Computed values

Li2MnIrO6 (lithium manganese iridium oxide) (C2) by r2SCAN meta-GGA => minimum magnon velocity v_min 8.3 km s⁻¹